Simulation summary

At the r²SCAN+D4 level, Ti<sub>2</sub>Xe<sub>3</sub>F<sub>14</sub> in P-1 shows a cell volume (Z = 1) of 372.4 Å³.

According to DFT-PBEsol, CuAgP<sub>2</sub>O<sub>4</sub> in P1 has a conventional cell volume of 117.4 Å³ and a number of formula units Z of 1.

At the MACE-MPA-0 (machine-learned potential) level, Ti<sub>2</sub>RuCu in P4/mmm shows a conventional cell volume of 57.74 Å³, a number of atoms in the cell of 4 and a volume per atom of 14.43 Å³.

At the PET-OMAD-S+D3(BJ) (machine-learned potential) level, Sc2InYN4 in Cmmm shows a volume of the conventional unit cell of 192.4 Å³ and a number of formula units Z of 2.

According to DFT-PBEsol, CeNiAl2 in Cmcm has a volume of the unit cell (16 atoms) of 287.2 Å³.

According to DFT (r2SCAN), Mo3Zn3C in Fd-3m has a unit cell volume (112 atoms) of 1448 Å³.

At the DFT (r2SCAN) level, BaLa<sub>2</sub>PdO<sub>5</sub> in P4/mbm shows a unit cell volume (18 atoms) of 281.7 Å³.

At the DFT (r2SCAN) level, Sr(BrO<sub>3</sub>)<sub>2</sub> in Cc shows a volume of the unit cell of 574.2 Å³ and a number of formula units Z of 4.

At the r²SCAN+U level, KNaMo<sub>2</sub>O<sub>4</sub> in C2/m shows a volume of the unit cell of 206.1 Å³, a number of formula units Z of 2 and a volume per atom of 12.88 Å³.

At the DFT (r2SCAN) level, Ho<sub>4</sub>NiB<sub>14</sub> in P4/mnc shows a unit cell volume of 385.3 Å³ and a number of atoms in the cell of 38.

At the OFR2 level, MgNi2AsP in Fmm2 shows a conventional cell volume (20 atoms) of 282.7 Å³.

According to DFT-PBEsol, Cd<sub>2</sub>SiGePAs<sub>3</sub> in P1 has a cell volume (8 atoms) of 188.4 Å³.